DFT results

When monoclinic CaLa3Y2Se6 [C2/m] is calculated with r2SCAN+rVV10, the 400–700 nm absorption cross section per volume of a sphere in water in the small-particle limit is 31 μm²/μm³ and the 700–1350 nm absorption cross section per volume of a sphere in water in the small-particle limit is 22 μm²/μm³.
When Ca6PtAg5 [Cmmm] is calculated with r2SCAN, the 400–700 nm absorption cross section per volume of a sphere in water in the small-particle limit is 43 μm²/μm³ and the 700–1350 nm absorption cross section per volume of a sphere in water in the small-particle limit is 7.0 μm²/μm³.
We ran r2SCAN on PdAgZn4 [F-43m] and found that its 400–700 nm absorption cross section per volume of a sphere in water in the small-particle limit is 16 μm²/μm³ and its 700–1350 nm absorption cross section per volume of a sphere in water in the small-particle limit is 5.8 μm²/μm³.
We ran r2SCAN on orthorhombic MgAu6Zn5 [Immm] and found that its 400–700 nm absorption cross section per volume of a sphere in water in the small-particle limit is 12 μm²/μm³ and its 700–1350 nm absorption cross section per volume of a sphere in water in the small-particle limit is 2.0 μm²/μm³.
When tetragonal ScV4Mn5 [P4/mmm] is calculated with r2SCAN, the 400–700 nm absorption cross section per volume of a sphere in water in the small-particle limit is 12 μm²/μm³ and the 700–1350 nm absorption cross section per volume of a sphere in water in the small-particle limit is 6.5 μm²/μm³.
We ran r2SCAN+rVV10 on rhombohedral Sr2Ni2Cu [R-3m] and found that its 400–700 nm absorption cross section per volume of a sphere in water in the small-particle limit is 32 μm²/μm³ and its 700–1350 nm absorption cross section per volume of a sphere in water in the small-particle limit is 11 μm²/μm³.
We ran r2SCAN on Sr2Ni4SnAs3 [P-4m2] and found that its 400–700 nm absorption cross section per volume of a sphere in water in the small-particle limit is 25 μm²/μm³ and its 700–1350 nm absorption cross section per volume of a sphere in water in the small-particle limit is 8.3 μm²/μm³.
We ran r2SCAN on cubic Ba3Pd4In4 [I-43m] and found that its 400–700 nm absorption cross section per volume of a sphere in water in the small-particle limit is 27 μm²/μm³ and its 700–1350 nm absorption cross section per volume of a sphere in water in the small-particle limit is 7.3 μm²/μm³.
When orthorhombic ScNiAl2 [Cmcm] is calculated with r2SCAN, the 400–700 nm absorption cross section per volume of a sphere in water in the small-particle limit is 18 μm²/μm³ and the 700–1350 nm absorption cross section per volume of a sphere in water in the small-particle limit is 4.6 μm²/μm³.
When Ca2PdZn3Ga4 [P-4m2] is calculated with r2SCAN, the 400–700 nm absorption cross section per volume of a sphere in water in the small-particle limit is 21 μm²/μm³ and the 700–1350 nm absorption cross section per volume of a sphere in water in the small-particle limit is 4.4 μm²/μm³.
We ran r2SCAN on orthorhombic Sr3Rh3Cu8 [Immm] and found that its 400–700 nm absorption cross section per volume of a sphere in water in the small-particle limit is 19 μm²/μm³ and its 700–1350 nm absorption cross section per volume of a sphere in water in the small-particle limit is 6.2 μm²/μm³.
We ran r2SCAN on Zr2NiAu3Al2 [P3m1] and found that its 400–700 nm absorption cross section per volume of a sphere in water in the small-particle limit is 11 μm²/μm³ and its 700–1350 nm absorption cross section per volume of a sphere in water in the small-particle limit is 5.5 μm²/μm³.
When Mg4In10Ga [I4/m] is calculated with r2SCAN, the 400–700 nm absorption cross section per volume of a sphere in water in the small-particle limit is 10 μm²/μm³ and the 700–1350 nm absorption cross section per volume of a sphere in water in the small-particle limit is 1.6 μm²/μm³.
When tetragonal La2NiIrGa [P4/nmm] is calculated with r2SCAN, the 400–700 nm absorption cross section per volume of a sphere in water in the small-particle limit is 15 μm²/μm³ and the 700–1350 nm absorption cross section per volume of a sphere in water in the small-particle limit is 5.1 μm²/μm³.
We ran r2SCAN on orthorhombic ScZrAu6 [Pmm2] and found that its 400–700 nm absorption cross section per volume of a sphere in water in the small-particle limit is 18 μm²/μm³ and its 700–1350 nm absorption cross section per volume of a sphere in water in the small-particle limit is 6.0 μm²/μm³.
We ran r2SCAN on monoclinic HfZr6In5 [P2/m] and found that its 400–700 nm absorption cross section per volume of a sphere in water in the small-particle limit is 15 μm²/μm³ and its 700–1350 nm absorption cross section per volume of a sphere in water in the small-particle limit is 5.5 μm²/μm³.
When orthorhombic La7Co2Ga2 [Cmmm] is calculated with r2SCAN, the 400–700 nm absorption cross section per volume of a sphere in water in the small-particle limit is 15 μm²/μm³ and the 700–1350 nm absorption cross section per volume of a sphere in water in the small-particle limit is 5.3 μm²/μm³.
We ran r2SCAN on cubic Y2PtAu [Fm-3m] and found that its 400–700 nm absorption cross section per volume of a sphere in water in the small-particle limit is 30 μm²/μm³ and its 700–1350 nm absorption cross section per volume of a sphere in water in the small-particle limit is 6.8 μm²/μm³.
We ran r2SCAN on YScPd14 [P4/mmm] and found that its 400–700 nm absorption cross section per volume of a sphere in water in the small-particle limit is 15 μm²/μm³ and its 700–1350 nm absorption cross section per volume of a sphere in water in the small-particle limit is 5.1 μm²/μm³.
When orthorhombic TaRhP [Pnma] is calculated with r2SCAN, the 400–700 nm absorption cross section per volume of a sphere in water in the small-particle limit is 11 μm²/μm³ and the 700–1350 nm absorption cross section per volume of a sphere in water in the small-particle limit is 4.4 μm²/μm³.
When tetragonal Y2Ru5SiB2 [P4/mbm] is calculated with r2SCAN, the 400–700 nm absorption cross section per volume of a sphere in water in the small-particle limit is 13 μm²/μm³ and the 700–1350 nm absorption cross section per volume of a sphere in water in the small-particle limit is 7.5 μm²/μm³.
When Sc2PtSi3 [Fmmm] is calculated with r2SCAN, the 400–700 nm absorption cross section per volume of a sphere in water in the small-particle limit is 12 μm²/μm³ and the 700–1350 nm absorption cross section per volume of a sphere in water in the small-particle limit is 5.5 μm²/μm³.
We ran r2SCAN on orthorhombic Fe2NiCu [Pmmm] and found that its 400–700 nm absorption cross section per volume of a sphere in water in the small-particle limit is 16 μm²/μm³ and its 700–1350 nm absorption cross section per volume of a sphere in water in the small-particle limit is 5.5 μm²/μm³.
We ran r2SCAN on SrLa3Zn4 [P4/mmm] and found that its 400–700 nm absorption cross section per volume of a sphere in water in the small-particle limit is 23 μm²/μm³ and its 700–1350 nm absorption cross section per volume of a sphere in water in the small-particle limit is 5.7 μm²/μm³.
When V8Mo4Cr [C2/m] is calculated with r2SCAN, the 400–700 nm absorption cross section per volume of a sphere in water in the small-particle limit is 10 μm²/μm³ and the 700–1350 nm absorption cross section per volume of a sphere in water in the small-particle limit is 3.9 μm²/μm³.
When rhombohedral Zr6RuIn [R-3] is calculated with r2SCAN, the 400–700 nm absorption cross section per volume of a sphere in water in the small-particle limit is 14 μm²/μm³ and the 700–1350 nm absorption cross section per volume of a sphere in water in the small-particle limit is 4.4 μm²/μm³.
We ran r2SCAN on LaCuGa5 [P4/mmm] and found that its 400–700 nm absorption cross section per volume of a sphere in water in the small-particle limit is 13 μm²/μm³ and its 700–1350 nm absorption cross section per volume of a sphere in water in the small-particle limit is 3.3 μm²/μm³.
We ran r2SCAN on hexagonal YbAuIn [P-62m] and found that its 400–700 nm absorption cross section per volume of a sphere in water in the small-particle limit is 20 μm²/μm³ and its 700–1350 nm absorption cross section per volume of a sphere in water in the small-particle limit is 5.5 μm²/μm³.
We ran r2SCAN on orthorhombic MgPt2Sn2 [Pmmn] and found that its 400–700 nm absorption cross section per volume of a sphere in water in the small-particle limit is 20 μm²/μm³ and its 700–1350 nm absorption cross section per volume of a sphere in water in the small-particle limit is 4.8 μm²/μm³.
When HfZr2Pd9 [P4/mmm] is calculated with r2SCAN, the 400–700 nm absorption cross section per volume of a sphere in water in the small-particle limit is 6.5 μm²/μm³ and the 700–1350 nm absorption cross section per volume of a sphere in water in the small-particle limit is 1.7 μm²/μm³.
We ran r2SCAN on Ag12ZnAl3 [P4/mmm] and found that its 400–700 nm absorption cross section per volume of a sphere in water in the small-particle limit is 25 μm²/μm³ and its 700–1350 nm absorption cross section per volume of a sphere in water in the small-particle limit is 1.7 μm²/μm³.
We ran r2SCAN on monoclinic Ca2Au2In3 [C2/m] and found that its 400–700 nm absorption cross section per volume of a sphere in water in the small-particle limit is 19 μm²/μm³ and its 700–1350 nm absorption cross section per volume of a sphere in water in the small-particle limit is 4.4 μm²/μm³.